Calculated properties

| Crystal | Symmetry | Case | Theory | Result |
|---|---|---|---|---|
| Zn12Pt7 | Pbam | (100) slab, top layer half a plane of Zn, then Zn, Zn, 3 Zn, 2 Pt, 3 Pt, 2 Pt, 3 Zn, Zn, Zn and 2 Zn | r²SCAN | change in distance of the outermost Zn atoms from the slab midplane on relaxation -0.30 Å |
| Ba2CaRuO6 | Fm-3m | (110) surface, ending in 2 O over Ba2CaRuO2 | r²SCAN | change in distance of the outermost O atoms from the slab midplane on relaxation -0.23 Å |
| MgZn3Ga2 | Immm | (100) surface, ending in MgZn3Ga2 over MgZn3Ga2 | r²SCAN | change in distance of the outermost Mg atoms from the slab midplane on relaxation 0.00 Å; change in distance of the outermost Zn atoms from the slab midplane on relaxation -0.03 Å |
| ZnZr2N | Cmcm | (001) slab, top layer ZnZr2N, then ZnZr2N | r²SCAN | change in distance of the outermost Zn atoms from the slab midplane on relaxation -0.05 Å; change in distance of the outermost N atoms from the slab midplane on relaxation 0.12 Å |
| Li2ZnSnSe4 | Pc | (010) surface, ending in LiZnSe2 over LiSnSe2 | r²SCAN | change in distance of the outermost Zn atoms from the slab midplane on relaxation -0.63 Å; change in distance of the outermost Se atoms from the slab midplane on relaxation 0.12 Å; change in distance of the outermost Li atoms from the slab midplane on relaxation -0.22 Å |
| Cr2Te3 | P-31c | (0001) slab, top layer half a plane of Cr, then 3 Te | r²SCAN | change in distance of the outermost Cr atoms from the slab midplane on relaxation -0.32 Å |
| La3TiSb5 | P63/mcm | (10-11) surface, ending in half a plane of TiSb2 over La | r²SCAN+rVV10 | change in distance of the outermost Sb atoms from the slab midplane on relaxation 0.07 Å; change in distance of the outermost Ti atoms from the slab midplane on relaxation -0.32 Å |
| ZnCaBaP2 | Cmc21 | (100) slab, top layer ZnCaBaP2, then ZnCaBaP2 | r²SCAN+rVV10 | change in distance of the outermost Ca atoms from the slab midplane on relaxation -0.22 Å; change in distance of the outermost Ba atoms from the slab midplane on relaxation 0.11 Å; change in distance of the outermost Zn atoms from the slab midplane on relaxation -0.24 Å |